Computed values

[DFT (r2SCAN)] BaBeF4 (Pnma): mass per unit volume = 4.49 g cm⁻³, energy relative to the most stable decomposition products = -98 meV per atom, crystal binding energy relative to isolated atoms = 5.50 eV per atom
[r²SCAN+rVV10] UB2O6 (Fmm2): mass per unit volume = 3.98 g cm⁻³, crystal binding energy relative to isolated atoms = 6.79 eV per atom [measured: UB2O6 (C2/c): density = 5.1 g/cm³ (calculated from X-ray cell, X-ray diffraction)]